Within r2SCAN+U, MnO<sub>8</sub>Sb<sub>2</sub>Ti (Cmmm) is found to have an elastic modulus c<sub>44</sub> of 78.3 GPa, an elastic modulus c<sub>55</sub> of 116 GPa and an elastic modulus c<sub>66</sub> of 42.4 GPa.
HfNi<sub>5</sub>P (P4/mmm) was studied in DFT (r2SCAN), where its elastic modulus c<sub>11</sub> equals 274 GPa, its elastic modulus c<sub>12</sub> equals 174 GPa, its elastic modulus c<sub>13</sub> equals 151 GPa, its elastic modulus c<sub>33</sub> equals 281 GPa, its elastic modulus c<sub>44</sub> equals 64.4 GPa and its elastic modulus c<sub>66</sub> equals 96.6 GPa.
Within DFT (r2SCAN), Al<sub>5</sub>Ir (I4/mcm) is found to have an elastic modulus c<sub>11</sub> of 200 GPa, an elastic modulus c<sub>12</sub> of 53.1 GPa, an elastic modulus c<sub>13</sub> of 72.8 GPa, an elastic modulus c<sub>33</sub> of 303 GPa, an elastic modulus c<sub>44</sub> of 35.3 GPa and an elastic modulus c<sub>66</sub> of 68.6 GPa.
CoSbZn (F-43m) was studied in DFT (r2SCAN), where its elastic modulus c<sub>11</sub> equals 174 GPa, its elastic modulus c<sub>12</sub> equals 95.0 GPa and its elastic modulus c<sub>44</sub> equals 46.9 GPa.
Cr<sub>2</sub>Ge<sub>5</sub>Ti<sub>4</sub> (Ibam) was studied in DFT (r2SCAN), where its elastic modulus c<sub>11</sub> equals 257 GPa, its elastic modulus c<sub>12</sub> equals 74.6 GPa, its elastic modulus c<sub>13</sub> equals 42.1 GPa, its elastic modulus c<sub>22</sub> equals 276 GPa, its elastic modulus c<sub>23</sub> equals 33.5 GPa and its elastic modulus c<sub>33</sub> equals 248 GPa.
Within r2SCAN+rVV10, Ag(C<sub>6</sub>H<sub>6</sub>N<sub>4</sub>)(PF<sub>6</sub>) (P-1) is found to have an elastic modulus c<sub>45</sub> of -1.9 GPa, an elastic modulus c<sub>46</sub> of -4.9 GPa and an elastic modulus c<sub>56</sub> of 0.5 GPa.
Within r2SCAN+rVV10, BaFSbSe<sub>2</sub> (P-1) is found to have an elastic modulus c<sub>11</sub> of 70.7 GPa, an elastic modulus c<sub>12</sub> of 10.1 GPa, an elastic modulus c<sub>13</sub> of 18.1 GPa, an elastic modulus c<sub>22</sub> of 54.5 GPa, an elastic modulus c<sub>23</sub> of 18.7 GPa and an elastic modulus c<sub>33</sub> of 37.4 GPa.
niobium(IV) chloride (NbCl<sub>4</sub>) (C2/m) was studied in r2SCAN+rVV10, where its elastic modulus c<sub>46</sub> equals 1.1 GPa.